With HSE06, we obtain for Cs2KCoCl6 (Immm, no. 71) a sizes of the largest moments within atomic spheres (Co) of 3.08 μB and a sizes of the largest moments within atomic spheres (Cl) of 0.12 μB.